Computed values

1. AgSbTe [P2/c]: r2SCAN+rVV10 unit cell volume (Z = 4) 366.6 Å³
2. Ga₂TlLi₃O₆ [#26]: r2SCAN+rVV10 unit cell volume (24 atoms) 273.1 Å³, volume per atom 11.38 Å³
3. Pd₅TaP [#123]: r2SCAN unit cell volume (Z = 1) 106.8 Å³, volume per atom 15.26 Å³
4. HfZnCu₂S₄ [#82]: PBEsol unit cell volume (Z = 2) 307.8 Å³
5. MoOSe [P4/nmm]: PBE unit cell volume 98.67 Å³, number of atoms in the cell 6
6. ordered HgGaS₁.₅Te₀.₅ [#6]: PBEsol unit cell volume (8 atoms) 199.7 Å³
7. Ba₂OI₂ [#65]: PBEsol unit cell volume 350.1 Å³, number of atoms in the cell 10
8. RuCo₃Y₂P₄ [#21]: PET-OMat-S (machine-learned potential) unit cell volume 285.4 Å³, number of atoms in the cell 20
9. Ti₂W₅Ta [#139]: HSE06 unit cell volume 256.3 Å³, number of formula units Z 2
10. Ag₃Cu₂Sr [#191]: r2SCAN unit cell volume 115.9 Å³, number of atoms in the cell 6
11. GeSeS [#9]: HSE06 unit cell volume 320.4 Å³, number of atoms in the cell 12
12. Mg₂BaAsN [#63]: r2SCAN unit cell volume 417.6 Å³, number of atoms in the cell 20
13. MnTiF₆ (manganese hexafluorotitanate) [#2]: r2SCAN unit cell volume (Z = 1) 110.4 Å³
14. CuCd(SeO3)2 [P21/c]: optB88-vdW unit cell volume 576.0 Å³, number of atoms in the cell 40, volume per atom 14.40 Å³
15. MnZn3Te2Se2 [Cmm2]: HSE06 (remark: not the ground state) unit cell volume 429.9 Å³, number of formula units Z 2
16. Nb3CrAl2C2 [P3m1]: PET-OMat-S (machine-learned potential) unit cell volume 111.8 Å³, number of atoms in the cell 8